At the PBEsol level, C4N3Zr8 (C2/m, No. 12) shows an E_surf for the lowest-energy termination of the most easily formed face of 1.71 J/m^2 and a Φ (lowest-energy face, lowest-energy termination) of 2.80 eV. According to PBEsol, Au3VSe4 (P-43m) has a hole effective mass (harmonic mean over directions) of 0.372 mₑ, a Hill-averaged shear modulus GH of 15.54 GPa, a Young's modulus (Voigt–Reuss–Hill average) of 40.75 GPa, an elastic constant C11 of 63.15 GPa and an elastic constant C12 of 22.23 GPa.